Computed values

When FeCo5Pd (R3m) is calculated with PET-OMat-S (machine-learned potential), the volume of the conventional unit cell (hexagonal axes, 21 atoms) is 246.9 Å³ and the volume per atom is 11.76 Å³. We ran GGA-PBEsol on PdNi6Cu2In3 (P3m1) and found that its volume of the conventional unit cell (Z = 1) is 158.2 Å³ and its volume per atom is 13.18 Å³.